Ca3GaO (Pm-3m); OFR2; density of states within about 0.2 eV of the Fermi level 0.695 states/eV per atom
RuCo2CuAl4 (No. 166); r2SCAN-L; density of states within about 0.2 eV of the Fermi level 0.714 states/eV per atom
PtPdGe2 (No. 31), biaxially strained by +1.5% in the (001) plane, cell otherwise fixed; hybrid DFT (HSE06); density of states within about 0.2 eV of the Fermi level 0.238 states/eV per atom; energy relative to the unstrained cell 7.488 meV/atom; mean in-plane stress, positive in tension 4.720 GPa
Nb5W2 (No. 166), lattice fixed to that of V5W2; HISS; density of states within about 0.2 eV of the Fermi level 0.607 states/eV per atom
Hg2SeTe (No. 59); DFT-PBEsol (remark: doubtful); density of states within about 0.2 eV of the Fermi level 0.494 states/eV per atom
B19 VPt; hybrid DFT (HSE06); density of states within about 0.2 eV of the Fermi level 0.746 states/eV per atom; mean Fermi velocity 4.168 10⁵ m/s
TiPdAu6 (No. 12); DFT (r2SCAN); density of states within about 0.2 eV of the Fermi level 0.555 states/eV per atom
Gd3Co2Zn (No. 123), lattice fixed to that of Lu3Co2Zn; DFT (r2SCAN); density of states within about 0.2 eV of the Fermi level 0.614 states/eV per atom; spin polarisation near the Fermi level 3.31 %; shear modulus (Hill average) 43.94 GPa; Young's modulus (Hill average) 114.9 GPa; elastic constant C11 154.6 GPa; elastic constant C12 57.95 GPa
BaNi3P2 (100) (No. 12), film thickness 6.6 Å; DFT (r2SCAN); density of states within about 0.2 eV of the Fermi level 0.598 states/eV per atom
TaS2 (R-3m), -0.8% uniaxial strain along [1-100]; DFT (LDA); density of states within about 0.2 eV of the Fermi level 0.467 states/eV per atom; mean Fermi velocity 5.529 10⁵ m/s; energy relative to the unstrained cell 0.682 meV/atom; uniaxial stress, positive in tension -1.403 GPa
Co2Al2Si (No. 164); DFT (r2SCAN); density of states within about 0.2 eV of the Fermi level 0.589 states/eV per atom; Drude plasma energy (mean over directions) 5.016 eV; Drude plasma energy (in the basal plane) 5.411 eV; Drude plasma energy (along c) 4.115 eV; resistivity times mean free path, ρλ (mean over directions) 9.845 10⁻¹⁶ Ω m²; resistivity times mean free path, ρλ (in the basal plane) 8.518 10⁻¹⁶ Ω m²
Hf4Cr (No. 87), external pressure of 6 GPa; OFR2; density of states within about 0.2 eV of the Fermi level 1.214 states/eV per atom
Y2Ni2Se (10-11) (No. 166), film thickness 13.4 Å; r2SCAN+rVV10; density of states within about 0.2 eV of the Fermi level 0.604 states/eV per atom; spin polarisation near the Fermi level -4.84 %; largest spin moment on one atom 0.397 μB
ScHfIr2 (No. 139); DFT-PBEsol; density of states within about 0.2 eV of the Fermi level 0.463 states/eV per atom; mean Fermi velocity 5.416 10⁵ m/s; shear modulus (Hill average) 75.72 GPa; Young's modulus (Hill average) 202.1 GPa; elastic constant C11 286.8 GPa; elastic constant C12 142.2 GPa
antiperovskite La3InO; r2SCAN+SOC; density of states within about 0.2 eV of the Fermi level 0.630 states/eV per atom
FeCo3Ni2 (11-20) (No. 156), film thickness 3.7 Å; DFT-PBEsol; density of states within about 0.2 eV of the Fermi level 1.403 states/eV per atom; spin polarisation near the Fermi level -71.97 %; largest spin moment on one atom 2.901 μB